DFT results

Calculations on hexagonal Mg8Gd3CuZn6 in P-62m, #189 with PBE+U yield a unit cell volume of 369.0 Å³, a number of atoms in the cell of 18 and a volume per atom of 20.50 Å³.

With DFT (r2SCAN), we obtain for tetragonal SrFePtP2 in I-4m2, #119 a conventional cell volume (Z = 2) of 178.7 Å³.

With DFT (r2SCAN), we obtain for orthorhombic titanium orthosilicate (TiSiO4) in Cmmm, #65 a volume of the unit cell (12 atoms) of 109.1 Å³ and a volume per atom of 9.091 Å³.

With PET-OMAD-S (machine-learned potential), we obtain for pyrite-type GeN2 a cell volume of 102.7 Å³, a number of formula units Z of 4 and a volume per atom of 8.560 Å³.

With r²SCAN+U, we obtain for hexagonal Ba2NiIrO6 in P-6m2, #187 a volume of the unit cell (Z = 2) of 281.0 Å³.

Calculations on ErIrSi3 in I4mm with SevenNet-l3i5 (machine-learned potential) yield a conventional cell volume (Z = 2) of 171.4 Å³ and a volume per atom of 17.14 Å³.

Calculations on triclinic Hf2WO7 in P-1, #2 with DFT (r2SCAN) yield a cell volume (Z = 2) of 246.6 Å³.

With DFT (PBEsol), we obtain for CuMoO4-III in P-1 (remark: not the ground state) a volume of the unit cell of 131.8 Å³ and a number of formula units Z of 2.

Calculations on orthorhombic CsIn2Br3 in Cmcm, #63 with r²SCAN+rVV10 yield a volume of the conventional unit cell of 862.6 Å³, a number of atoms in the cell of 24 and a volume per atom of 35.94 Å³.

With DFT (r2SCAN), we obtain for rhombohedral Nb4Fe5Al3 in R-3m, #166 a volume of the unit cell (hexagonal axes, Z = 6) of 1027 Å³.

With MS-PBEl, we obtain for hexagonal TiPdGe in P-62m, #189 a unit cell volume of 139.4 Å³ and a number of formula units Z of 3.

Calculations on orthorhombic NbFeGe in Pnma, #62 with PET-OMat-S (machine-learned potential) yield a unit cell volume (12 atoms) of 173.3 Å³.